Simulation summary

r2SCAN+rVV10 shifted to the HSE06 gap predicts that Sr6AsP3 (P21/c) has a theoretical energy difference ΔE (absorption onset minus band gap) of 0.14 eV, a photon energy at which the direct absorption coefficient reaches 10 μm⁻¹ of 2.35 eV, an α<sub>dir</sub>(589 nm) of 3.3 per μm and a limiting efficiency of a 0.5-micrometre-thick solar cell based on the direct absorption spectrum of 26.0 %.

r2SCAN gives Cu2Si (I41/amd) a density of states at the Fermi level of 0.25 per eV per atom.

HSE06 predicts that K2MgTe2 (Ibam) has a theoretical direct band gap of 3.33 eV and a theoretical E<sub>gap</sub> with SO coupling of 3.07 eV.

r2SCAN predicts that La3Ru2Zn9 (Immm) has a ρλ figure of merit along the worst transport axis of 21.8 ×10⁻¹⁶ Ω m².

r2SCAN predicts that Zn<sub>2</sub>Ni<sub>6</sub>Sc<sub>3</sub> (Im-3m) (remark: metallic, and in good metals electrons carry most of the heat) has a B/G ratio of 1.97, a longitudinal speed of sound of 5.63 km s⁻¹, a transverse speed of sound of 3.10 km s⁻¹, an average sound velocity of 3.45 km s⁻¹, a characteristic Debye temperature Θ of 425 K and a minimum lattice thermal conductivity of 1.1 W/m-K.

r2SCAN+rVV10 predicts that Cmcm YGe3(010) on R3m MoS2(0001) (remark: this method failed a lab check: work of separation) has a work of separation (WoS) of 1.37 J m-2.

r2SCAN with spin–orbit coupling gives CB electrons in Cu<sub>3</sub>Pt<sub>9</sub>B<sub>5</sub> (P-62m) (remark: The undoped crystal's own electrons and holes change the coefficient by 10 μV/K or more up to 10²¹ per cm³ at 300 K, up to 10²¹ at 600 K and up to 10²¹ at 900 K, and the second set's often at heavier doping and lower temperature too. Those values hang on the overlap, and on giving electrons and holes the same relaxation time. r2SCAN can close a real gap. HSE06 gives these bands no gap) a Seebeck coefficient (1e+18 cm⁻³ doping, 900 K) of -26 uV/K, a Seebeck coefficient (1e+19 cm⁻³ doping, 900 K) of -26 uV/K, a Seebeck coefficient (1e+20 cm⁻³ doping, 900 K) of -26 uV/K and a Seebeck coefficient (1e+21 cm⁻³ doping, 900 K) of -25 uV/K.

rev-vdW-DF2 predicts that S (P-1) (pressurized to 0.5 GPa) (remark: doubtful) has an electron band mass of 1.02 m_0.